We ran DFT-r2SCAN on CuIn4SnS8 (space group R3m) and found that its Cu 3d PDOS at EF (states/eV/Cu atom) is 0.089, its In 5s PDOS at EF (states/eV/In atom) is 0.042, its In 5p PDOS at EF (states/eV/In atom) is 0.026, its Sn 5s PDOS at EF (states/eV/Sn atom) is 0.69, its Sn 5p PDOS at EF (states/eV/Sn atom) is 0.031 and its S 3p PDOS at EF (states/eV/S atom) is 0.15.